rhombohedral ordered W0.5Mo0.5O3 [R3m], -1.5% isotropic strain within the (0001) plane by mTASK => me* 0.79 mₑ